Simulation summary

RbBiCr2O8 in Pnna was studied in DFT-r2SCAN, where its energy of formation equals -1.86 eV/atom. Within DFT-r2SCAN, BaSn4 in I4/mmm is found to have an electrons per atom (filled shells, Ba 5p) of 6.0, a band centre from the Fermi level (filled shells, Ba 5p) of -14.54 eV, an electrons per atom (filled shells, Sn 5s) of 1.5, a band centre from the Fermi level (filled shells, Sn 5s) of -7.34 eV, an electrons per atom (filled shells, Sn 5p) of 2.8 and a band centre from the Fermi level (filled shells, Sn 5p) of -2.99 eV. Ti4NbN4 in I4/m was studied in DFT-r2SCAN, where its energy of formation equals -1.72 eV/atom. TaIrNi2 in P4/mmm was studied in HSE12s, where its bulk modulus equals 278 GPa. K2LaUTe4 in P2/m was studied in r²SCAN+rVV10, where its computed least direct gap equals 0.35 eV. Within DFT-r2SCAN, NdCu4P2 in Pnnm is found to have an absorption of a small sphere in water (400 to 700 nm) of 14 μm²/μm³ and an absorption of a small sphere in water (700 to 1350 nm) of 5.3 μm²/μm³. magnesium nitride in R-3c was studied in DFT-r2SCAN, where its electron Frohlich coupling equals 0.606, its electron polaron binding equals 48 meV, its electron polaron mass equals 0.23 m_e, its hole Frohlich coupling equals 1.46, its hole polaron binding equals 119 meV and its mean longitudinal polar phonon equals 78 meV. Within WC, galena (lead sulfide) in Fm-3m is found to have a computed smallest direct gap of 0.323 eV. As measured, it has a smallest direct gap of 0.41 eV (rocksalt, 300 K, direct). Within DFT-r2SCAN, ZnSc8Hf6N15 in C2/m is found to have a density of 8.29 g/cm³, an energy above competing phases of 36 meV/atom, a cohesive energy of 6.79 eV/atom and a states at Fermi level of 0.18 per eV per atom. YZrIr2Al in I-4m2 (-2.4% uniaxial strain along [001]) was studied in PET-OMat-S (machine-learned potential), where its lowest optical phonon at the zone centre (negative if imaginary) equals 83.91 cm⁻¹. Within HSE06 with spin–orbit coupling, the InSb/InxAl1−xSb (x = 0.75) heterojunction on a (110) In0.75Al0.25Sb substrate is found to have an electron barrier from the first layer into the second of 0.215 eV and a computed second layer's gap of 0.531 eV. Within r²SCAN+rVV10, Ge3(BF4)F5 in P2_1/c is found to have a nearest neighbours (B–F) of 1.38 Å and a nearest neighbours (Ge–F) of 1.85 Å.